PBEsol+DMFT run on cubic TiMo2 (space group Fd-3m, no. 227) finished: electronic specific heat coefficient = 4.395 mJ/(mol K²)
r2SCAN meta-GGA run on tetragonal AgZn2AlO4 (space group I-42m, no. 121) finished: entropy of lattice vibrations at 50 K = 21.6 J/(mol K), entropy of lattice vibrations at 100 K = 58.4 J/(mol K), entropy of lattice vibrations at 200 K = 127.2 J/(mol K), entropy of lattice vibrations at 298 K = 183.2 J/(mol K), entropy of lattice vibrations at 600 K = 303.2 J/(mol K), entropy of lattice vibrations at 1000 K = 400.8 J/(mol K)
PBEsol+DMFT run on orthorhombic CaNi2P2 (space group Fmmm, no. 69), using the SmNi2P2 cell parameters finished: electronic specific heat coefficient = 5.785 mJ/(mol K²)
PBEsol+DMFT run on tetragonal TiCo (space group P4/mmm, no. 123), using the TiIr cell parameters finished: electronic specific heat coefficient = 11.288 mJ/(mol K²)
PBEsol+DMFT run on hexagonal La3Rh2PtSn3 (space group P-62m, no. 189) finished: electronic specific heat coefficient = 15.327 mJ/(mol K²)
r2SCAN meta-GGA run on hexagonal CeAuGe (space group P6_3mc, no. 186) finished: E_above_hull = 0.0 meV atom⁻¹, cohesive energy E_c = 4.67 eV/atom, total density of states (TDOS) at E_F = 0.08 per eV per atom, unenhanced Sommerfeld coefficient γ = 0.60 mJ/(mol K²), ρ_calc = 9.77 g/cm^3, ΔE_f with SOC = -0.923 eV/atom
r2SCAN meta-GGA run on orthorhombic ZrTa2NbB4 (space group Pmm2, no. 25) finished: E_above_hull = 26 meV atom⁻¹, cohesive energy E_c = 7.43 eV/atom, total density of states (TDOS) at E_F = 0.23 per eV per atom, unenhanced Sommerfeld coefficient γ = 4.24 mJ/(mol K²), ρ_calc = 10.36 g/cm^3, ΔE_f with SOC = -0.831 eV/atom
r2SCAN meta-GGA run on orthorhombic Ti6AgBi (space group Amm2, no. 38) finished: E_above_hull = 56 meV atom⁻¹, cohesive energy E_c = 4.21 eV/atom, total density of states (TDOS) at E_F = 0.72 per eV per atom, unenhanced Sommerfeld coefficient γ = 13.52 mJ/(mol K²), ρ_calc = 6.91 g/cm^3, ΔE_f with SOC = -0.039 eV/atom
r2SCAN meta-GGA run on Ta4VFe3 (space group Pmmm) finished: E_above_hull = 79 meV atom⁻¹, cohesive energy E_c = 6.34 eV/atom, total density of states (TDOS) at E_F = 0.84 per eV per atom, unenhanced Sommerfeld coefficient γ = 15.84 mJ/(mol K²), ρ_calc = 13.4 g/cm^3, ΔE_f with SOC = -0.041 eV/atom
PBEsol+DMFT run on rhombohedral V6C3B (space group R3, no. 146), using the V6C3N cell parameters finished: electronic specific heat coefficient = 16.25 mJ/(mol K²)
r2SCAN+rVV10 run on K2AgPa2Se6 (space group C2/c) finished: E_above_hull = 43 meV atom⁻¹, cohesive energy E_c = 4.57 eV/atom, total density of states (TDOS) at E_F = 0.57 per eV per atom, unenhanced Sommerfeld coefficient γ = 14.9 mJ/(mol K²), ρ_calc = 5.35 g/cm^3, ΔE_f with SOC = -1.403 eV/atom
r2SCAN meta-GGA run on orthorhombic Sr2Pd2ZnAl (space group Ibam, no. 72) finished: E_above_hull = 42 meV atom⁻¹, cohesive energy E_c = 3.39 eV/atom, total density of states (TDOS) at E_F = 0.51 per eV per atom, unenhanced Sommerfeld coefficient γ = 7.26 mJ/(mol K²), ρ_calc = 5.53 g/cm^3
harmonic phonons in HSE06 (as a correction to r2SCAN's, with PBEsol+U's Born charges) run on MgFeCrO4 (space group Imma) finished: vibrational entropy at 298 K (HSE06) = 104.3 J/(mol K), harmonic vibrational specific heat C_v at T = 298 K calculated with HSE06 = 127.4 J/(mol K), upper edge divided by lower edge of the lowest-frequency gap in the HSE06 phonon spectrum (set to 1 without a gap) = 1.03, HSE06 highest zone-center phonon frequency without the non-analytical correction = 681 1/cm, wavenumber of the largest imaginary mode at the HSE06 level (written as negative, 0 if absent) = 0 1/cm, lowest HSE06 optical phonon frequency at Γ (negative if imaginary) = 153 1/cm
PET-OMAD-S (machine-learned potential) run on cubic Nb3W5 (space group Im-3m, no. 229) finished: lowest q = 0 optical phonon frequency ν_opt (minus sign if imaginary) = 136.5 1/cm, mean linear expansion coefficient α at 300 K = 5.489 ppm/°C, Grüneisen parameter at 300 K = 1.632, isobaric heat capacity at 300 K = 190.32 J/(mol K), standard entropy at 298.15 K = 262.64 J/(mol K)
r2SCAN meta-GGA run on trigonal LiYZn2Ge2 (space group P-3m1, no. 164) finished: E_above_hull = 0.0 meV atom⁻¹, cohesive energy E_c = 3.28 eV/atom, total density of states (TDOS) at E_F = 0.14 per eV per atom, unenhanced Sommerfeld coefficient γ = 1.92 mJ/(mol K²), ρ_calc = 5.85 g/cm^3
PBEsol+DMFT run on tetragonal Co4Al3Ge (space group P4/mmm, no. 123), at 10 gigapascals finished: electronic specific heat coefficient = 20.608 mJ/(mol K²)
PBEsol+DMFT run on V11Co (space group Immm) finished: electronic specific heat coefficient = 42.64 mJ/(mol K²)
r2SCAN+rVV10 run on NiPSe4 (space group C2/m) finished: E_above_hull = 66 meV atom⁻¹, cohesive energy E_c = 3.38 eV/atom, total density of states (TDOS) at E_F = 0.46 per eV per atom, unenhanced Sommerfeld coefficient γ = 6.42 mJ/(mol K²), ρ_calc = 5.56 g/cm^3
r2SCAN meta-GGA run on orthorhombic Y3Ag4Si4 (space group Immm, no. 71) finished: E_above_hull = 4 meV atom⁻¹, cohesive energy E_c = 4.40 eV/atom, total density of states (TDOS) at E_F = 0.21 per eV per atom, unenhanced Sommerfeld coefficient γ = 5.4 mJ/(mol K²), ρ_calc = 6.36 g/cm^3
PBEsol+DMFT run on rhombohedral Nb3C2 (space group R-3c, no. 167), (0001) slab, 10.0 Å thick finished: electronic specific heat coefficient = 8.310 mJ/(mol K²)
r2SCAN meta-GGA run on trigonal Sc3Ru2Zn (space group P-3m1, no. 164) finished: E_above_hull = 11 meV atom⁻¹, cohesive energy E_c = 4.92 eV/atom, total density of states (TDOS) at E_F = 0.42 per eV per atom, unenhanced Sommerfeld coefficient γ = 5.94 mJ/(mol K²), ρ_calc = 6.61 g/cm^3
r2SCAN meta-GGA run on trigonal Sc2C (discandium carbide) (space group P-31m, no. 162) finished: E_above_hull = 112 meV atom⁻¹, cohesive energy E_c = 5.69 eV/atom, total density of states (TDOS) at E_F = 0.62 per eV per atom, unenhanced Sommerfeld coefficient γ = 4.35 mJ/(mol K²), ρ_calc = 3.36 g/cm^3
r2SCAN meta-GGA run on La2Pd6Ga (space group R-3m) finished: E_above_hull = 0.0 meV atom⁻¹, cohesive energy E_c = 4.79 eV/atom, total density of states (TDOS) at E_F = 0.35 per eV per atom, unenhanced Sommerfeld coefficient γ = 7.38 mJ/(mol K²), ρ_calc = 9.53 g/cm^3
r2SCAN meta-GGA run on half-Heusler LuNiBi (space group F-43m) finished: constant-volume heat capacity at 50 K = 30.6 J/(mol K), constant-volume heat capacity at 100 K = 56.7 J/(mol K), constant-volume heat capacity at 200 K = 69.6 J/(mol K), constant-volume heat capacity at 298 K = 72.3 J/(mol K), constant-volume heat capacity at 600 K = 74.1 J/(mol K), constant-volume heat capacity at 1000 K = 74.7 J/(mol K)